Calculated properties

3C-SiC (space group F-43m), vacancy of C next to a vacancy of C
functional: DFT-HSE06
total magnetic moment in charge state +4: 0 Bohr magnetons
total magnetic moment in charge state +3: 1 Bohr magnetons
total magnetic moment in charge state +2: 0 Bohr magnetons
total magnetic moment in charge state +1: 1 Bohr magnetons
total magnetic moment in charge state 0: 0 Bohr magnetons